With DFT (PBEsol), we obtain for SrBaTi2N4 (P4mm) a volume of the conventional unit cell of 119.4 Å³ and a number of formula units Z of 1.

Calculations on Hf3GeO (No. 63) with r2SCAN meta-GGA yield a cell volume V (20 atoms) of 320.0 Å³ and a volume per atom of 16.00 Å³.

With vdW-DF-C09, we obtain for TiNi5P (P4/mmm) a unit-cell volume (Z = 1) of 80.72 Å³ and a volume per atom of 11.53 Å³.

Calculations on 413 MAX phase Ti4AlN3 with SevenNet-l3i5 (machine-learned potential) yield a cell volume (Z = 2) of 183.1 Å³ and a volume per atom of 11.44 Å³.

Calculations on WAl5 (No. 182) with DFT (PBE) yield a unit-cell volume (Z = 2) of 185.5 Å³.

With r2SCAN meta-GGA, we obtain for PbRuO3 (No. 221) (remark: doubtful) a unit-cell volume of 62.21 Å³ and a number of formula units Z of 1.

Calculations on NiFe2S4 (No. 74) with r2SCAN meta-GGA yield a volume of the unit cell (28 atoms) of 471.8 Å³.

Calculations on Fe4N (No. 221) with SevenNet-l3i5 (machine-learned potential) yield a unit cell volume (Z = 1) of 50.60 Å³.

Calculations on zinc-blende BP with DFT-LDA yield a volume of the unit cell of 90.54 Å³, a number of formula units Z of 4 and a volume per atom of 11.32 Å³.

Calculations on SrSn4Se3S2 (No. 71) with DFT (PBEsol) yield a unit cell volume (20 atoms) of 522.2 Å³.

Calculations on Ba2YAuO6 (Fm-3m) with PET-OMAD-S (machine-learned potential) yield a conventional cell volume of 579.8 Å³, a number of atoms in the cell of 40 and a volume per atom of 14.49 Å³.

Calculations on CaSrSTe (R3m) with optB88-vdW yield a volume of the conventional unit cell (hexagonal axes) of 358.7 Å³ and a number of atoms in the cell of 12.

Calculations on NiMoO4 (P-1) with r2SCAN+U+rVV10 yield a unit cell volume (24 atoms) of 294.7 Å³.

With r2SCAN+rVV10, we obtain for PoSe2 (No. 164) a unit cell volume of 87.69 Å³ and a number of atoms in the cell of 3.

With PET-MAD-S 1.6 (machine-learned potential), we obtain for GeSi2 (No. 15) a unit cell volume of 503.4 Å³ and a number of atoms in the cell of 24.

With DFT (PBEsol), we obtain for Si2CGe (R3m) a unit cell volume (hexagonal axes) of 177.0 Å³ and a number of atoms in the cell of 12.

Calculations on CF4 phase II with DFT-LDA yield a unit-cell volume (20 atoms) of 195.4 Å³.

With HSE06 hybrid DFT, we obtain for LaNiAs (P63/mmc) a unit cell volume of 122.0 Å³, a number of formula units Z of 2 and a volume per atom of 20.34 Å³.

With r2SCAN+rVV10, we obtain for RbKSnS3 (P-1) a unit-cell volume (Z = 2) of 367.9 Å³ and a volume per atom of 30.66 Å³.

Calculations on LiCo2BS4 (No. 31) with r2SCAN meta-GGA yield a unit cell volume (Z = 2) of 266.1 Å³ and a volume per atom of 16.63 Å³.

With r2SCAN meta-GGA, we obtain for BaCaCdAs2 (No. 36) a volume of the conventional unit cell (Z = 4) of 569.4 Å³.

With r2SCAN meta-GGA, we obtain for RbNaI2O6 (No. 6) a conventional cell volume of 184.1 Å³ and a number of atoms in the cell of 10.

Calculations on NiO (R-3m) with r2SCAN+U yield a volume of the unit cell (hexagonal axes, Z = 30) of 550.2 Å³.

Calculations on Pb2SnS2Te (No. 164) with r2SCAN meta-GGA yield a unit cell volume (6 atoms) of 170.6 Å³.

Calculations on Sc31GaSe32S16 (No. 12) with r2SCANh yield a unit cell volume of 3694 Å³ and a number of formula units Z of 2.

With PET-OMAD-S (machine-learned potential), we obtain for GaAlSbAs (Pm) a volume of the unit cell of 205.9 Å³ and a number of formula units Z of 2.

Calculations on FeGe2 (No. 136) with r2SCAN meta-GGA yield a cell volume V (Z = 2) of 98.40 Å³ and a volume per atom of 16.40 Å³.

Calculations on LaPbSOCl (Pm) with HSE06 hybrid DFT yield a volume of the unit cell (10 atoms) of 264.2 Å³.

With PET-OMat-S (machine-learned potential), we obtain for RbMgAsBrCl5 (No. 1) a unit cell volume (Z = 1) of 285.9 Å³ and a volume per atom of 31.77 Å³.

With DFT (PBEsol), we obtain for NiCu6Ru2 (No. 71) a volume of the conventional unit cell (Z = 2) of 213.1 Å³.

Calculations on CsAgF3 (I4/mcm) with vdW-DF-cx yield a unit cell volume of 347.9 Å³, a number of formula units Z of 4 and a volume per atom of 17.39 Å³.

Calculations on Ga4P3As (Amm2) with r2SCAN meta-GGA yield a unit cell volume (16 atoms) of 333.5 Å³ and a volume per atom of 20.85 Å³.